r2SCAN gives C15 CaPd2 in Fd-3m a cell volume V (Z = 8) of 453.1 Å³.
r2SCAN gives CdAlB4 in P6/mmm (remark: doubtful) a cell volume V (Z = 1) of 58.73 Å³.
PET-OMat-S (machine-learned potential) gives Ag₃SnP₇ in P2₁/m, #11 a cell volume V (22 atoms) of 452.8 Å³.
HSE06+D3 gives cinnabar-type HgSe in P3221 a cell volume V (Z = 3) of 149.9 Å³.
r²SCAN+D3(BJ)-ATM gives Hf₂C in P3̄m1, #164 a cell volume V of 49.01 Å³ and a number of atoms in the cell of 3.
r²SCAN+rVV10 predicts that PON in I212121 has a cell volume V of 145.8 Å³, a number of atoms in the cell of 12 and a volume per atom of 12.15 Å³.
PBE gives BaSrSnTiO₆ in F4̄3m, #216 a cell volume V (40 atoms) of 534.5 Å³.
r²SCAN+rVV10 predicts that tetradymite-type Sb₂Te₂Se has a cell volume V (hexagonal axes, Z = 3) of 468.0 Å³.
LDA gives Na₂CN₂ in C2/m, #12 a cell volume V of 120.6 Å³ and a number of atoms in the cell of 10.
PBEsol gives CsCaIrH₆ in F4̄3m, #216 a cell volume V of 501.6 Å³ and a number of atoms in the cell of 36.
r2SCAN predicts that AgAlGe in Ima2, #46 has a cell volume V (Z = 4) of 214.8 Å³.
PET-OMAD-S (machine-learned potential) predicts that TiSiSe in P4/nmm, #129 has a cell volume V (6 atoms) of 94.29 Å³ and a volume per atom of 15.72 Å³.